Computed values

Within r2SCAN, tetragonal Cr4 Ni1 V5 (space group P4/mmm, no. 123) is found to have a bulk modulus B of 145 GPa. Within PBEsol, B20 CoSi (space group P213, no. 198) is found to have a V/N of 11 A^3/atom. orthorhombic Mn1 P1 Pd1 (space group Pmmn, no. 59) (spins up-down-up-down) was studied in LDA, where its V/N equals 12 A^3/atom. orthorhombic As1 Mg2 N3 (space group Cmc21, no. 36) was studied in r2SCAN (remark: signs depend on the cell's orientation), where its Pockels tensor component r33 equals 1.56 pm/V, its Pockels tensor component r51 equals 0.13 pm/V, its Pockels tensor component r42 equals 0.13 pm/V, its Pockels tensor component r13 equals 0.12 pm/V and its Pockels tensor component r23 equals 0.00 pm/V. amorphous SbTeSe (atomic ratio Sb:Te:Se = 28:10:62) was studied in r2SCAN+rVV10 (remark: a learned potential made the glass), where its density ρ equals 5.134 g/cc, its modulus of elasticity equals 18.420 GPa, its mean bond distance equals 2.626 angstrom and its per-atom formation energy equals -0.097 eV per atom. Within r2SCAN, monoclinic Cs3 K2 O6 U1 (space group C2/m, no. 12) is found to have a resistivity × MFP, worst axis of 336 ×10⁻¹⁶ Ω m² and a degree of spin polarization of the current of -100 %. Within rev-vdW-DF2, orthorhombic Bi1 In1 S5 Sr2 (space group Cmc21, no. 36) is found to have a calculated band-gap energy of 1.5 eV. monoclinic Fe1 S5 Th2 (space group C2/c, no. 15) was studied in r2SCAN, where its average Bader volume of Fe equals 11.1 Å³, its average Bader volume of Th equals 19.8 Å³ and its average Bader volume of S equals 24.5 Å³. NiVO4 (space group Imma) was studied in r2SCAN+U, where its site-averaged Ni spin moment (incl. induced contributions) equals 1 μB. RbEuW2O8 (space group C2/c) was studied in HSE06, where its calculated minimum direct energy gap equals 3.34 eV. Sr2MgPt2 (space group Immm) was studied in r2SCAN, where its electric field gradient V_zz at Sr equals -5.69 ×10²¹ V/m², its asymmetry parameter of the electric field gradient at Sr equals 0.92, its size of the Sr NMR quadrupolar coupling C_Q equals 42.0 MHz, its max. NQR freq. (Sr) equals 6.49 MHz, its electric field gradient V_zz at Mg equals 2.79 ×10²¹ V/m² and its asymmetry parameter of the electric field gradient at Mg equals 0.81. Within r2SCAN+D3(BJ)+SOC, rhombohedral Cu1 Ru2 (space group R32, no. 155) is found to have a V/N of 13 A^3/atom. Within r2SCAN, SrPd4Si2 (space group P42/mnm) is found to have a bulk modulus B of 132 GPa. Within r2SCAN, tetragonal Pd1 Rh1 Zn2 (space group P4/mmm, no. 123) is found to have a shear modulus of 76.1 GPa, a modulus of elasticity of 200 GPa, a transverse contraction ratio of 0.31, a density ρ of 10.4 g/cc, a bulk modulus of 180 GPa and a universal anisotropy factor A_U of 0.54. CuAl2(101)/CuGaS2(101) was studied in r2SCAN+rVV10 (remark: this method failed a lab check: work of separation), where its W_sep equals 1.42 J m-2. Within r2SCAN, monoclinic Bi1 Ge1 La4 (space group P21/m, no. 11) is found to have a resistivity × MFP, worst axis of 50.8 ×10⁻¹⁶ Ω m². Within r2SCAN+rVV10 with HSE06 band edges, aluminum substituting for silicon in monoclinic In2 Li2 Se6 Si1 (space group Cc, no. 9) is found to have a full width at half maximum of the emission band at room temperature for electron capture at charge 0 of 0.48 eV. Within r2SCAN, tetragonal Ag1 Cu1 In2 Pd2 Zr2 (space group P-4m2, no. 115) is found to have a bulk modulus B of 137 GPa. trigonal Cl2 Pb2 S1 (space group P-3m1, no. 164) was studied in r2SCAN+rVV10, where its minimum Pb–Cl interatomic distance equals 2.89 angstrom and its minimum Pb–S interatomic distance equals 3.00 angstrom. Within r2SCAN+rVV10, GaP(110)/SrTiO3(110), fit 3 is found to have a W_sep of 0.730 J m-2, a smallest cross-interface atomic separation of 1.62 angstrom and an interface dipole Δ of 0.293 eV. Within r2SCAN, rhombohedral Ag4 Ba1 Mg2 Zn1 (space group R-3m, no. 166) is found to have a shear modulus of 11.6 GPa, a modulus of elasticity of 32.2 GPa, a transverse contraction ratio of 0.39, a density ρ of 6.25 g/cc, a bulk modulus of 47.0 GPa and a universal anisotropy factor A_U of 8.1. Within r2SCAN, orthorhombic Cu1 Hf2 Pt2 Zn1 (space group Ibam, no. 72) is found to have an unscreened plasma energy of the conduction electrons of 3.51 eV, a lowest unscreened intraband plasma energy over electric-field directions of 3.26 eV, a lowest plasmon frequency of 14.86 eV, a −Re(ε)/Im(ε) at a wavelength of 633 nm of 0.01, an opaque-surface solar absorptance α_sol of 42 % and a T_vis of a 10 nm film of 21 %. monoclinic C18H18Cl2N2 (space group P21/c, no. 14) was studied in r2SCAN+rVV10, where its electron effective mass m* equals 4.60 m₀. hexagonal GeO2 (at 300 K) was studied in r2SCAN, where its median v_g of heat-carrying phonons along the direction of lowest κ equals 1.8 km s⁻¹ and its median heat-carrier lifetime in the least thermally conductive direction equals 12 ps. Li on Mg's site in MgTe (space group F-43m) was studied in the study of a defect (r2SCAN+rVV10, against HSE06's band edges, with one trapped carrier's self-interaction removed), where its dopant formation energy at mid-gap equals 0.14 eV. hexagonal Cu1 Ga1 Zr1 (space group P-6m2, no. 187) was studied in BEEF-vdW, where its electronic density of states near the Fermi level (within about 0.4 eV) equals 0.634 states/eV per atom. Within r2SCAN+rVV10, rhombohedral Bi2 Sn3 Te6 (space group R-3m, no. 166) is found to have an elastic stiffness C11 of 77.2 GPa, an elastic stiffness C12 of 18.8 GPa, an elastic stiffness C13 of 24.3 GPa, an elastic stiffness C33 of 44.6 GPa, an elastic stiffness C44 of 30.5 GPa and an elastic stiffness C14 of -14.9 GPa. In experiments on Zn2SnO4 (spinel, Fd-3m), the density is 6.393 g/cm³ (X-ray density). Within r2SCAN, inverse spinel Zn2SnO4 (space group Imma, no. 74) is found to have a ΔE_hull of 19 meV/atom, an atomisation energy per atom of 4.23 eV per atom, a density ρ of 6.42 g/cc and a formation energy per atom including spin-orbit coupling of -1.714 eV per atom. trigonal S1 Se3 W1 Zr1 (space group P3m1, no. 156) was studied in r2SCAN+rVV10, where its ΔH_f equals -1.0 eV per atom. monoclinic Mo1 Ta2 Ti2 (space group C2/m, no. 12) was studied in r2SCAN, where its R at λ = 450 nm equals 50 %, its R at λ = 550 nm equals 52 %, its R at λ = 633 nm equals 56 % and its R at λ = 650 nm equals 57 %. trigonal Al1 Ga2 P1 Sb2 (space group P3m1, no. 156) (-2% biaxial strain in the (10-10) plane) was studied in HSE06, where its strain energy E_s equals 8.882 meV/atom and its average of the two in-plane principal stresses (tension taken as positive) equals -2.782 GPa. wurtzite InN (space group P63mc) (+0.75% biaxial strain in the (0001) plane) was studied in PET-OMat-S (machine-learned potential), where its strain energy E_s equals 1.234 meV/atom and its average of the two in-plane principal stresses (tension taken as positive) equals 1.619 GPa.